r²SCAN+rVV10, against HSE06's band edges gives potassium substituting for lead (K_{Pb}) in PtPbBr6 (space group No. 15) an acceptor ionization energy of 0.75 eV and a trap depth of the deepest defect level, relative to the nearest band edge of 0.75 eV.
r²SCAN+rVV10 gives RhGaSe3 (space group No. 62) an occupied Se 4p band center relative to the valence band maximum of -2.93 eV.
SOGGA predicts that ordered Cd0.25Hg0.25Zn0.5S (space group No. 111) (sheared by +5.4% between the [110] and [001] axes) has a minimum optical phonon frequency ω_min at the Γ point (imaginary modes negative) of 39.79 cm^-1.
HSE predicts that the oxygen–zinc complex (O_{P}–Zn_{In}) in InP (remark: shallow levels aren't counted) has an only stable defect charge of 0 e.
r²SCAN+D4 gives Rb4TlF5 (space group I4) a ΔE_f of -2.68 eV/atom.
r²SCAN+rVV10 gives LaSe2S (space group No. 63) an intensity reflection coefficient at 450 nm of 47 %, an intensity reflection coefficient at 550 nm of 61 %, an intensity reflection coefficient at 633 nm of 70 % and an intensity reflection coefficient at 650 nm of 70 %.
r²SCAN gives PtRhLa2 (space group No. 11) a volume-normalized absorption cross section of a small nanosphere in water (400–700 nm) of 14 μm²/μm³ and a volume-normalized absorption cross section of a small nanosphere in water (700–1350 nm) of 5.5 μm²/μm³.
HSE gives C on N's site in Hf2ON2 (space group P1) (site 1a at 0.5 0.26 0.03) (remark: further charges may be stable) a trap level E_t − E_v (3+/-) of 1.18 eV and a trap depth E_c − E_t (3+/-) of 1.98 eV.